According to r²SCAN, InRh₄Sr₂Ge₃ (P4̄m2) has a small-sphere absorption in water over the 400–700 nm range of 24 μm²/μm³ and a small-sphere absorption in water over the 700–1350 nm range of 5.3 μm²/μm³.

According to r²SCAN, Au₅AgNb₄ (P4/mmm) (remark: metallic, and in good metals electrons carry most of the heat) has a Pugh ratio (K/G) of 2.86, a longitudinal elastic wave velocity (vl) of 4.26 km s⁻¹, a transverse acoustic velocity of 2.08 km s⁻¹, an average elastic wave velocity vm of 2.34 km s⁻¹, a Debye temperature (ΘD) of 268 K and a minimum lattice contribution to the thermal conductivity of 0.70 W/mK.

According to rVV10, a neutral S vacancy (site 3 of 6) in MoReS3Se (Cm) (24-atom cell, from the pure elements) has an E_f of 1.7 eV.

At the r²SCAN level, ordered Sn₀.₇₅Si₀.₂₅O₂ (P3₂21) shows a bulk modulus B of 20 GPa.

According to r²SCAN + spin-orbit coupling, electron transport in cotunnite-type thorium disulfide has a S at carrier concentration 1e+18 cm⁻³ and T = 600 K of -552 uV/K, a S at carrier concentration 1e+19 cm⁻³ and T = 600 K of -355 uV/K, a S at carrier concentration 1e+20 cm⁻³ and T = 600 K of -169 uV/K and a S at carrier concentration 1e+21 cm⁻³ and T = 600 K of -45 uV/K.

According to r²SCAN, Sc2PdGe (P21/m) has a Sc-3d N(EF) per eV per Sc atom of 0.24, a Pd-4d N(EF) per eV per Pd atom of 0.038, a Ge-4s N(EF) per eV per Ge atom of 0.005 and a Ge-4p N(EF) per eV per Ge atom of 0.060.

At the r²SCAN level, Mg₂SrBaGe₂ (P4mm) shows an opaque-surface solar absorptance α_sol of 56 %, a daylight transmission at 10 nm thickness of 18 %, a spectral width of the hyperbolic regime of 0.00 eV and a mean imaginary part of the interband dielectric function from 800 to 2500 nm of 4.1.

According to PBEsol+DMFT, V₂OH₂F₂ (C2/c) has a largest paramagnetic-state d-shell local moment at long times of 1.979 μ_B and a largest instantaneous d-shell magnetic moment of 2.295 μ_B.

At the r²SCAN level, Ga₈NiLa₂ (P4/mmm) shows a distance between the nearest nickel and gallium atoms of 2.53 angstrom, a minimum Ga–Ga interatomic distance of 2.56 angstrom and a distance between the nearest lanthanum and gallium atoms of 3.09 angstrom.

At the r²SCAN level, Zn₇Ca₂ (R3̄m) shows a Re εr at 633 nm wavelength of -13 and an imaginary permittivity ε″ at 633 nm of 16.

At the r²SCAN+rVV10 level, TlAs4O6Br (P6/mmm) shows a 4p-projected electron count per As site in the occupied bands of 1.7, a DOS-weighted average of E − E_VBM over occupied As 4p states of -4.43 eV, a 2p-projected electron count per O site in the occupied bands of 4.8, a DOS-weighted average of E − E_VBM over occupied O 2p states of -3.92 eV, a 4p-projected electron count per Br site in the occupied bands of 5.6 and a DOS-weighted average of E − E_VBM over occupied Br 4p states of -1.20 eV.

At the HSE06 level, BaAcAgS3 (Cmcm) shows a calculated energy gap of 2.9 eV.

At the r²SCAN level, AuCuY₂O₄ (P6̄m2) shows a largest ωLO among the polar modes of 729 1/cm.

At the r²SCAN+rVV10 level, anti-K2NiF4-type Bi₂Ca₄O shows a G of 34.7 GPa and a Young's modulus (Y) of 85 GPa.

At the r²SCAN level, FeCoRuAl (F-43m) shows a mean atoms-in-molecules (AIM) basin volume for Fe of 10.5 Å^3, a mean atoms-in-molecules (AIM) basin volume for Co of 13.6 Å^3, a mean atoms-in-molecules (AIM) basin volume for Ru of 20.1 Å^3 and a mean atoms-in-molecules (AIM) basin volume for Al of 5.5 Å^3.

According to r²SCAN, a Zn₂CuNi(331) slab (Fm3̄m) (ISPIN = 1) has a workfunction of 4.6 eV.